First-principles data

PET-OMAD-S (machine-learned potential) predicts that orthorhombic InAlPSb (P222₁, no. 17) has a unit cell volume of 215.2 Å³, a number of atoms in the cell of 8 and a volume per atom of 26.90 Å³.
PET-OMat-S (machine-learned potential) gives PrNiGe (P63/mmc) (remark: doubtful: it relaxed to a cell whose proportions differ from the given one's by over 8%) a unit cell volume of 124.3 Å³, a number of formula units Z of 2 and a volume per atom of 20.72 Å³.
SCAN+rVV10 gives tetragonal SnGeTe₂ (P4/mmm, no. 123) a unit cell volume (4 atoms) of 114.9 Å³.
r2SCAN meta-GGA predicts that orthorhombic LaZr₄N₆ (Cmcm, no. 63) has a unit cell volume of 583.4 Å³, a number of atoms in the cell of 44 and a volume per atom of 13.26 Å³.
GGA-PBEsol predicts that trigonal NbWMo (P3m1, no. 156) has a unit cell volume (Z = 1) of 48.18 Å³.
DFT-LDA gives Ta4NiSi (I422) a unit cell volume (12 atoms) of 182.3 Å³.
BEEF-vdW predicts that dhcp palladium (P6₃/mmc, no. 194) has a unit cell volume of 63.16 Å³, a number of atoms in the cell of 4 and a volume per atom of 15.79 Å³.
EAM (force field) gives Fe5Pt6Pd (Cmmm) a unit cell volume (Z = 2) of 316.0 Å³.
r²SCAN+rVV10 gives SrAg8Ga4 (I4/mmm) a unit cell volume of 466.2 Å³ and a number of formula units Z of 2.
SevenNet-0 (machine-learned potential) predicts that orthorhombic AuAg₂Cl₃ (Cmcm, no. 63) (remark: doubtful: it relaxed to a cell whose proportions differ from the given one's by over 8%) has a unit cell volume of 559.6 Å³ and a number of formula units Z of 4.
r2SCAN meta-GGA predicts that triclinic AgZn₅C₃ (P1̄, no. 2) has a unit cell volume of 487.8 Å³ and a number of atoms in the cell of 36.
r²SCAN+D3 gives orthorhombic BaHfSe₃ (Pnma, no. 62) a unit cell volume of 552.0 Å³ and a number of atoms in the cell of 20.
r2SCAN meta-GGA predicts that orthorhombic Ti₂V₂Si₃Pd (Pmmm, no. 47) has a unit cell volume of 109.7 Å³, a number of formula units Z of 1 and a volume per atom of 13.71 Å³.
DFT-LDA gives calcite-type SrCO3 (R-3c) a unit cell volume (hexagonal axes) of 408.7 Å³ and a number of atoms in the cell of 30.
r²SCAN+rVV10 gives Mo9S2 (I4/mmm) a unit cell volume (Z = 2) of 350.0 Å³.
vdW-DF-C09 predicts that tetragonal CdZnTe₂ (I4̄2d, no. 122) has a unit cell volume of 505.4 Å³ and a number of atoms in the cell of 16.
r2SCAN meta-GGA gives tetragonal YbPd₂Pt (P4/mmm, no. 123) (remark: doubtful) a unit cell volume (4 atoms) of 67.63 Å³ and a volume per atom of 16.91 Å³.
GGA-PBEsol gives orthorhombic La₃Cu (Pnma, no. 62) a unit cell volume (16 atoms) of 468.3 Å³ and a volume per atom of 29.27 Å³.
GGA-PBEsol predicts that rhombohedral ZnCuSn₂O₆ (R3, no. 146) has a unit cell volume (hexagonal axes) of 341.0 Å³, a number of atoms in the cell of 30 and a volume per atom of 11.37 Å³.
r2SCAN meta-GGA gives alpha-PbO2 (Pbcn) a unit cell volume (12 atoms) of 164.5 Å³.
GGA-PBEsol predicts that cubic Zr₂CN (Fd3̄m, no. 227) has a unit cell volume (64 atoms) of 785.5 Å³.
HISS gives Zr2AgAuZn2 (P-6m2) a unit cell volume (6 atoms) of 107.0 Å³ and a volume per atom of 17.84 Å³.
r2SCAN meta-GGA predicts that hexagonal LaCu₃ (P6₃/mmc, no. 194) has a unit cell volume of 150.3 Å³ and a number of formula units Z of 2.
PET-OMat-S (machine-learned potential) predicts that trigonal HfTi₂In₃ (P3̄m1, no. 164) has a unit cell volume (6 atoms) of 122.9 Å³.
vdW-DF-cx predicts that LaGa2Cu3O6 (C2/m) has a unit cell volume (24 atoms) of 314.5 Å³.
r2SCAN meta-GGA gives CdHgS2 (R3m) a unit cell volume (hexagonal axes, 12 atoms) of 309.7 Å³ and a volume per atom of 25.81 Å³.
r²SCAN+U gives triclinic CuMg₁₁Ni₁₂O₂₄ (P1̄, no. 2) a unit cell volume of 441.1 Å³ and a number of atoms in the cell of 48.
MACE-MPA-0 (machine-learned potential) gives Hf4AgAu3Cu16 (P-43m) a unit cell volume of 335.8 Å³, a number of formula units Z of 1 and a volume per atom of 13.99 Å³.
GGA-PBE predicts that β-brass (CuZn) has a unit cell volume (Z = 1) of 26.10 Å³ and a volume per atom of 13.05 Å³.
r²SCAN+rVV10 gives triclinic C₂₂H₂₀N₂O₈ (P1̄, no. 2) a unit cell volume (52 atoms) of 470.1 Å³.
PET-MAD-S 1.6 (machine-learned potential) predicts that HfWSbP (Imm2) has a unit cell volume (8 atoms) of 150.3 Å³.
r2SCAN meta-GGA predicts that tetragonal Ti₄MoSiSb₂ (I4/mcm, no. 140) has a unit cell volume of 546.9 Å³, a number of formula units Z of 4 and a volume per atom of 17.09 Å³.